First-principles data

[DFT (r2SCAN)] ZrCuGeAs (P4/nmm) (remark: metallic, and in good metals electrons carry most of the heat): electronic contribution to the thermal conductivity at 300 K (Wiedemann–Franz law) = 42 W/mK, bulk-to-shear modulus ratio = 1.64, longitudinal sound velocity v_L = 5.52 km/s, v_t = 3.20 km/s, average sound velocity = 3.55 km/s, Debye temp. = 414 K, κ_min = 1.0 W/mK
[DFT (r2SCAN)] ScCuAuIn (F-43m): electron occupation of the 5s subshell per indium atom = 1.3, occupied In 5s band center relative to the Fermi level = -6.42 eV, electron occupation of the 5p subshell per indium atom = 2.8, occupied In 5p band center relative to the Fermi level = -3.21 eV
[DFT (PBEsol)] Al7PAs4Sb2 (R3m): G_VRH = 36.14 GPa, modulus of elasticity (Hill average) = 91.88 GPa, C11 = 121.2 GPa, C12 = 41.85 GPa, C13 = 35.84 GPa
[DFT (r2SCAN)] BaTa2N4 (Cc) (remark: signs depend on the cell's orientation): ionic contribution to the electro-optic coefficient r11 = -2.29 pm/V, ionic contribution to the electro-optic coefficient r23 = -1.58 pm/V, ionic contribution to the electro-optic coefficient r42 = -0.78 pm/V, ionic contribution to the electro-optic coefficient r31 = 0.68 pm/V, ionic contribution to the electro-optic coefficient r53 = 0.46 pm/V, ionic contribution to the electro-optic coefficient r33 = 0.08 pm/V
[DFT (r2SCAN)] HfPd (Pm-3m): lightness (L*) = 82, redness (a*) = -8, b* value = 34, C*_ab = 35
[DFT (r2SCAN)] RbNbO(SO4)2 (Pnma): electron occupation of the 2p subshell per oxygen atom = 4.8, VBM-referenced center of mass of the occupied O 2p partial DOS = -2.69 eV
[DFT (PBEsol)] ScOF (F-43m) (remark: without LO-TO splitting): highest Γ-point phonon frequency = 470 cm⁻¹
[DFT (r2SCAN)] Ba6Ir2In (Immm): electron occupation of the 5p subshell per indium atom = 3.2, occupied In 5p band center relative to the Fermi level = -0.71 eV
[hybrid DFT (HSE06)] a-SiO (atomic ratio Si:O = 33.3:66.7), point defect F_i (remark: this method failed its lab check; a learned potential made the glass; HSE06 spreads holes too much in silica; the carrier often lies away from the defect): SD of the (0/-1) level above E_V over sites = 0.44 eV
[DFT (r2SCAN)] Sr2Au4In2Al (I4/mmm): magnitude of e²qQ/h at the Al site = 11.4 MHz, position of the highest-frequency peak in the aluminum NQR spectrum = 3.41 MHz
[r2SCAN+rVV10] tetragonal IrO2(100)/rhombohedral KPrS2(10-14): minimum atom–atom distance between film and substrate = 2.22 angstrom, dipole-induced potential shift at the interface = 2.42 eV
[DFT (r2SCAN)] Co3Ni2 (R-3m), (10-11) surface, 8.5 Å film: magnetic moment per atom = 1.41 μ_B/atom
[PET-OMat-S (machine-learned potential)] HfTeH2 (I4mm): minimum optical phonon frequency ω_min at the Γ point (imaginary modes negative) = 132.6 cm⁻¹
[DFT (r2SCAN)] Y4PtAg3 (Pmm2): G-modulus = 14.2 GPa, Young's modulus E = 40.0 GPa, Poisson's ratio = 0.41, density ρ = 7.57 g/cm^3, bulk modulus under hydrostatic loading = 74.6 GPa, universal anisotropy factor A_U = 13
[PET-MAD-S 1.6 (machine-learned potential)] Ru4RhAg (P-6m2): minimum optical phonon frequency ω_min at the Γ point (imaginary modes negative) = 57.66 cm⁻¹
[DFT (r2SCAN)] Pd2ZrGa (Fm-3m): formation energy = -0.75 eV atom⁻¹